Na5Li3Ti5O14 (P1) by r²SCAN => electron density of states mass 8.6 m_e, effective density of conduction states at 300 K 6.3e+20 per cm³, distance to the next conduction band 0.01 eV, hole mass 4.0 m_e, hole density of states mass 6.4 m_e, effective density of valence states at 300 K 4.1e+20 per cm³
Na2MnFe2(PO4)3 (C2/c) by r²SCAN+U => electron density of states mass 14 m_e, effective density of conduction states at 300 K 1.3e+21 per cm³, distance to the next conduction band of its spin 0.01 eV, hole mass 11 m_e, hole density of states mass 12 m_e, effective density of valence states at 300 K 1e+21 per cm³
rubidium tetrachlorochromate(II) (Cmce) by r²SCAN+U+rVV10 => electron density of states mass 4.8 m_e, effective density of conduction states at 300 K 2.6e+20 per cm³, distance to the next conduction band of its spin 0.00 eV, distance to the conduction bottom of the other spin 1.78 eV, hole mass 1.5 m_e, hole density of states mass 5.1 m_e
C8H18Cl2N2O2Zn (P-1) by r²SCAN+rVV10 => electron density of states mass 1.7 m_e, effective density of conduction states at 300 K 5.5e+19 per cm³, distance to the next conduction band 0.32 eV, hole mass 13 m_e, hole density of states mass 8.2 m_e, effective density of valence states at 300 K 5.9e+20 per cm³
C32H20N4 (P-1) by r²SCAN+rVV10 => electron density of states mass 4.4 m_e, effective density of conduction states at 300 K 2.3e+20 per cm³, distance to the next conduction band 0.57 eV, hole mass 2.2 m_e, hole density of states mass 3.4 m_e, effective density of valence states at 300 K 1.6e+20 per cm³
CuInSnSe4 (Imma) by r²SCAN+rVV10 => electron density of states mass 0.10 m_e, effective density of conduction states at 300 K 8.1e+17 per cm³, distance to the next conduction band 0.10 eV, hole mass 0.81 m_e, hole density of states mass 2.8 m_e, effective density of valence states at 300 K 1.2e+20 per cm³
infinite-layer SrFeO2 (P4/mmm) by r²SCAN+U => electron density of states mass 0.43 m_e, effective density of conduction states at 300 K 7.1e+18 per cm³, distance to the next conduction band of its spin 1.23 eV, hole mass 0.86 m_e, hole density of states mass 5.7 m_e, effective density of valence states at 300 K 3.4e+20 per cm³
Rb2PbUO6 (Fm-3m) by r²SCAN => electron density of states mass 10 m_e, effective density of conduction states at 300 K 8e+20 per cm³, distance to the next conduction band 0.05 eV, hole mass 1.7 m_e, hole density of states mass 13 m_e, effective density of valence states at 300 K 1.2e+21 per cm³
Cs2Cu(SeO4)2 (P-1) by r²SCAN => electron density of states mass 17 m_e, effective density of conduction states at 300 K 1.8e+21 per cm³, distance to the next conduction band of its spin 1.77 eV, hole mass 26 m_e, hole density of states mass 15 m_e, effective density of valence states at 300 K 1.5e+21 per cm³
Tl2ReCl5F (I4mm) by r²SCAN+rVV10 => electron density of states mass 7.3 m_e, effective density of conduction states at 300 K 4.9e+20 per cm³, distance to the next conduction band of its spin 0.14 eV, hole mass 3.1 m_e, hole density of states mass 4.2 m_e, effective density of valence states at 300 K 2.2e+20 per cm³
YAgSn2S4 (P2/m) by r²SCAN => electron density of states mass 1.1 m_e, effective density of conduction states at 300 K 2.8e+19 per cm³, distance to the next conduction band 0.30 eV, hole mass 0.40 m_e, hole density of states mass 0.97 m_e, effective density of valence states at 300 K 2.4e+19 per cm³
K2LaP2S7 (P2_1/c) by r²SCAN+rVV10 => electron density of states mass 2.1 m_e, effective density of conduction states at 300 K 7.8e+19 per cm³, distance to the next conduction band 0.00 eV, hole mass 2.1 m_e, hole density of states mass 3.5 m_e, effective density of valence states at 300 K 1.7e+20 per cm³
K3Zn2SnF9 (P-3m1) by r²SCAN => electron density of states mass 0.97 m_e, effective density of conduction states at 300 K 2.4e+19 per cm³, distance to the next conduction band 0.80 eV, hole mass 1.8 m_e, hole density of states mass 2.7 m_e, effective density of valence states at 300 K 1.1e+20 per cm³
NaMnInCl4 (P2_1/m) by r²SCAN+U+rVV10 => electron density of states mass 2.0 m_e, effective density of conduction states at 300 K 7.3e+19 per cm³, distance to the next conduction band of its spin 0.00 eV, hole mass 1.7 m_e, hole density of states mass 3.8 m_e, effective density of valence states at 300 K 1.9e+20 per cm³
LiAtO3 (P63) by r²SCAN => electron density of states mass 0.93 m_e, effective density of conduction states at 300 K 2.2e+19 per cm³, distance to the next conduction band 0.71 eV, hole mass 3.7 m_e, hole density of states mass 5.8 m_e, effective density of valence states at 300 K 3.5e+20 per cm³
BiMgFeO5 (P21/c) by r²SCAN+U => electron density of states mass 0.55 m_e, effective density of conduction states at 300 K 1e+19 per cm³, distance to the next conduction band of its spin 0.60 eV, hole mass 8.9 m_e, hole density of states mass 7.2 m_e, effective density of valence states at 300 K 4.9e+20 per cm³
Cu6TeSe2 (C2/c) by r²SCAN => electron density of states mass 0.43 m_e, effective density of conduction states at 300 K 7.1e+18 per cm³, distance to the next conduction band 0.98 eV, hole mass 0.50 m_e, hole density of states mass 0.92 m_e, effective density of valence states at 300 K 2.2e+19 per cm³
bismuth ferrite (C2/c) by r²SCAN+U => electron density of states mass 3.4 m_e, effective density of conduction states at 300 K 1.6e+20 per cm³, distance to the next conduction band of its spin 0.01 eV, distance to the conduction bottom of the other spin 0.06 eV, hole mass 2.0 m_e, hole density of states mass 5.1 m_e
CsZn4Sb3O12 (R3) by r²SCAN => electron density of states mass 0.28 m_e, effective density of conduction states at 300 K 3.7e+18 per cm³, distance to the next conduction band 2.85 eV, hole mass 6.4 m_e, hole density of states mass 16 m_e, effective density of valence states at 300 K 1.7e+21 per cm³
KNdTe2 (R-3m) by r²SCAN+rVV10 => electron density of states mass 1.3 m_e, effective density of conduction states at 300 K 3.7e+19 per cm³, distance to the next conduction band 1.99 eV, hole mass 0.54 m_e, hole density of states mass 1.0 m_e, effective density of valence states at 300 K 2.6e+19 per cm³
LaDy3S6 (P2_1/m) by r²SCAN => electron density of states mass 0.81 m_e, effective density of conduction states at 300 K 1.8e+19 per cm³, distance to the next conduction band 0.61 eV, hole mass 0.68 m_e, hole density of states mass 0.84 m_e, effective density of valence states at 300 K 1.9e+19 per cm³
Ba2HgTeO6 (C2/m) by r²SCAN => electron density of states mass 0.56 m_e, effective density of conduction states at 300 K 1e+19 per cm³, distance to the next conduction band 3.72 eV, hole mass 1.3 m_e, hole density of states mass 2.1 m_e, effective density of valence states at 300 K 7.6e+19 per cm³
RbAlTiO4 (Pna2_1) by r²SCAN => electron density of states mass 3.3 m_e, effective density of conduction states at 300 K 1.5e+20 per cm³, distance to the next conduction band 0.00 eV, hole mass 7.4 m_e, hole density of states mass 11 m_e, effective density of valence states at 300 K 8.9e+20 per cm³
Y3AlS6 (Cmc2_1) by r²SCAN => electron density of states mass 1.3 m_e, effective density of conduction states at 300 K 3.5e+19 per cm³, distance to the next conduction band 0.54 eV, hole mass 1.7 m_e, hole density of states mass 5.1 m_e, effective density of valence states at 300 K 2.9e+20 per cm³
PbSbO2At (Cmcm) by r²SCAN => electron density of states mass 0.47 m_e, effective density of conduction states at 300 K 8.1e+18 per cm³, distance to the next conduction band 0.01 eV, hole mass 0.60 m_e, hole density of states mass 3.7 m_e, effective density of valence states at 300 K 1.8e+20 per cm³
Gd2MoO3(SeO3)3 (P-1) by r²SCAN => electron density of states mass 10 m_e, effective density of conduction states at 300 K 8.3e+20 per cm³, distance to the next conduction band of its spin 0.01 eV, hole mass 5.4 m_e, hole density of states mass 5.7 m_e, effective density of valence states at 300 K 3.4e+20 per cm³
Y3Si6N11 (P4bm) by r²SCAN => electron density of states mass 2.9 m_e, effective density of conduction states at 300 K 1.2e+20 per cm³, distance to the next conduction band 0.00 eV, hole mass 1.7 m_e, hole density of states mass 1.9 m_e, effective density of valence states at 300 K 6.4e+19 per cm³
barium hydroxybromide (P6_3mc) by r²SCAN => electron density of states mass 0.39 m_e, effective density of conduction states at 300 K 6e+18 per cm³, distance to the next conduction band 0.56 eV, hole mass 5.8 m_e, hole density of states mass 21 m_e, effective density of valence states at 300 K 2.3e+21 per cm³
C13H11NO3S (P-1) by r²SCAN+rVV10 => electron density of states mass 5.8 m_e, effective density of conduction states at 300 K 3.5e+20 per cm³, distance to the next conduction band 0.00 eV, hole mass 5.1 m_e, hole density of states mass 3.6 m_e, effective density of valence states at 300 K 1.7e+20 per cm³
CaGa2P2 (R-3m) by r²SCAN => electron density of states mass 1.6 m_e, effective density of conduction states at 300 K 5.3e+19 per cm³, distance to the next conduction band 0.16 eV, hole mass 0.18 m_e, hole density of states mass 0.22 m_e, effective density of valence states at 300 K 2.6e+18 per cm³
tristrontium silicate (I4/mcm) by r²SCAN => electron density of states mass 0.46 m_e, effective density of conduction states at 300 K 7.8e+18 per cm³, distance to the next conduction band 0.75 eV, hole mass 1.9 m_e, hole density of states mass 8.9 m_e, effective density of valence states at 300 K 6.7e+20 per cm³
Rb2Li2RhO4 (C2/m) by r²SCAN => electron density of states mass 2.5 m_e, effective density of conduction states at 300 K 1e+20 per cm³, distance to the next conduction band of its spin 1.77 eV, distance to the conduction bottom of the other spin 1.30 eV, hole mass 3.4 m_e, hole density of states mass 4.5 m_e